Simulation summary

Compound	Symmetry	System	Method	Remark	(-/2-) double acceptor level above the valence band [eV]
rutile SnO2	P4_2/mnm, no. 136	In–N complex (In_Sn–N_O)	r2SCAN	at or just beyond a band edge in HSE06	2.30